Formula & Space group & Theory & Shear modulus [GPa] & Young's modulus [GPa] & Poisson ratio & Density [g/cm³] & Hydrostatic bulk modulus [GPa] & Universal anisotropy index \\
\hline
monoclinic RhAg2F8 & C2/m & r²SCAN & 12.6 & 34.0 & 0.35 & 5.16 & 31.2 & 6.2 \\